Calculated properties

C$_{44}$H$_{28}$LiN$_4$ (#2); HSE06; computed VBM–CBM gap: 0.81 eV
CaV2O6 (C2/m), on the r2SCAN structure; r2SCAN0; computed VBM–CBM gap: 5.54 eV
SrCa$_2$Ti$_2$O$_7$ (#139); r2SCAN; computed VBM–CBM gap: 2.26 eV
NaLiZnO2 (C2/m), (100) surface, 5.3 Å film; r2SCAN+D3(BJ); computed VBM–CBM gap: 2.36 eV